Computed values

GaN/In0.25Al0.6875Ga0.0625N on GaN(10−10) | HSE06 + spin-orbit coupling | calculated second layer's gap 3.55 eV
Si0.40625Ge0.5Sn0.09375/Ge on Ge(001) | HSE06 + spin-orbit coupling | calculated second layer's gap 0.716 eV